DFT results

| formula | symmetry | functional | result |
|---|---|---|---|
| NiAuSn4 | P4/mmm | PBEsol | volume of the conventional unit cell (Z = 1) 134.0 Å³ |
| Ra2S4Si | C2/m | r2SCANh | unit cell volume (28 atoms) 802.2 Å³ |
| Cu2Pd3 | R-3m | r²SCAN | unit cell volume (hexagonal axes) 205.3 Å³; number of formula units Z 3 |
| α-MoNiO4 | C2/m | r²SCAN | volume of the conventional unit cell 582.6 Å³; number of atoms in the cell 48 |
| Ti3Nb2Mo | P3m1 | r²SCAN | unit cell volume 101.8 Å³; number of atoms in the cell 6 |
| Y3NiSn5 | P-62m | r²SCAN | unit cell volume (9 atoms) 219.8 Å³ |
| Y2Ga3N5 | Imm2 | PET-MAD-S 1.6 (machine-learned potential) | volume of the unit cell (Z = 2) 254.6 Å³ |
| Ge2La2Pd | C2/m | PET-OMAD-S (machine-learned potential) | conventional cell volume 472.3 Å³; number of formula units Z 4 |
| MnS5Zn4 | P3m1 | PBE | unit cell volume (Z = 2) 410.3 Å³; volume per atom 20.52 Å³ |
| BaCu2O2 | C2/m | r²SCAN | volume of the conventional unit cell (10 atoms) 178.9 Å³ |
| CaN2Si | I-42d | MACE-MPA-0 (machine-learned potential) | conventional cell volume (16 atoms) 194.6 Å³ |
| HgSc2Se2Te2 | C2 | PBEsol | unit cell volume 442.8 Å³; number of atoms in the cell 14 |
| Hf2S4Se2Zr | Cm | rVV10 | unit cell volume (Z = 2) 430.4 Å³; volume per atom 23.91 Å³ |
| beta-MnO2 | P42/mnm | r²SCAN | cell volume V 54.96 Å³; number of formula units Z 2 |
| NaTaO3 | R-3 | PW91 | conventional cell volume (hexagonal axes, 30 atoms) 399.3 Å³; volume per atom 13.31 Å³ |
| LiInThCl6 | P-31c | r2SCAN+rVV10 | unit cell volume (18 atoms) 540.0 Å³; volume per atom 30.00 Å³ |